Formula; Space group; Method; Remark; Result
Ag6SnSb; P-6m2; r²SCAN+rVV10; -; "unit cell volume 150.6 Å³; number of formula units Z 1"
rhombohedral GeSi3; R3m, no. 160; DFT (LDA); -; "unit cell volume (hexagonal axes, 12 atoms) 246.4 Å³; volume per atom 20.54 Å³"
orthorhombic NbWO4; Pmn21, no. 31; DFT-r2SCAN; -; unit cell volume (12 atoms) 137.2 Å³
tetragonal Zr4RhIn; P4/mmm, no. 123; DFT (LDA); -; "conventional cell volume (6 atoms) 119.3 Å³; volume per atom 19.88 Å³"
PdAuIn2; P4/mmm; PET-OMAD-S (machine-learned potential); -; volume of the conventional unit cell (4 atoms) 73.30 Å³
hexagonal Ta4C3Si; P63/mmc, no. 194; DFT-r2SCAN; -; unit cell volume (Z = 2) 198.2 Å³
rhombohedral FeCoNi2; R3m, no. 160; EAM (force field); -; "cell volume (hexagonal axes) 271.0 Å³; number of atoms in the cell 24; volume per atom 11.29 Å³"
Zn2SiO4; I4/mmm; DFT-r2SCAN; -; volume of the unit cell (14 atoms) 129.0 Å³
orthorhombic cesium ditungstate; Cmce, no. 64; DFT-r2SCAN; -; "unit cell volume 1818 Å³; number of atoms in the cell 88"
cubic MnPd7; Fm-3m, no. 225; DFT-r2SCAN; -; unit cell volume (Z = 4) 477.4 Å³
α-divanadium carbide; -; r²SCAN+D3; -; "unit cell volume 127.7 Å³; number of formula units Z 4"
BaAuAlGe2; I4mm; MACE-MPA-0 (machine-learned potential); -; volume of the unit cell (Z = 2) 234.8 Å³
LaNiHgSi; Cmmm; DFT-r2SCAN; -; cell volume (16 atoms) 328.9 Å³
BaCa3ZnAg; Imm2; DFT-HSE06; -; unit cell volume (24 atoms) 830.8 Å³
hexagonal Ba3CdAl2Si3; P-62m, no. 189; DFT-r2SCAN; -; "unit cell volume 257.9 Å³; number of atoms in the cell 9"
orthorhombic CoPdCu; Imm2, no. 44; DFT-r2SCAN; -; "unit cell volume (Z = 2) 76.55 Å³; volume per atom 12.76 Å³"
triclinic Cu3Cd6In3Sn2S14; P1, no. 1; r²SCAN+rVV10; -; unit-cell volume (Z = 2) 1314 Å³
monoclinic FeNbV2O8; P2, no. 3; r²SCAN+U; -; volume of the unit cell (Z = 1) 124.1 Å³
tetragonal LiAg2NbSe4; P-42m, no. 111; optB88-vdW; -; "cell volume 236.9 Å³; number of atoms in the cell 8; volume per atom 29.62 Å³"
monoclinic SnGe2SSe5; Cm, no. 8; HSE06+D3; -; "unit-cell volume 431.3 Å³; number of formula units Z 2; volume per atom 23.96 Å³"
B2 MgAg; Pm-3m; HSEsol; -; "cell volume (Z = 1) 35.68 Å³; volume per atom 17.84 Å³"
monoclinic PbSnS2; P21/c, no. 14; DFT (LDA); -; "cell volume (Z = 4) 380.8 Å³; volume per atom 23.80 Å³"
Sn2Te3; R-3m; DFT (LDA); -; "unit-cell volume (hexagonal axes) 914.0 Å³; number of atoms in the cell 30"
TiAgAl; P63/mmc; EAM (force field); doubtful: it relaxed to a cell whose proportions differ from the given one's by over 8%; "cell volume 108.0 Å³; number of formula units Z 2; volume per atom 18.00 Å³"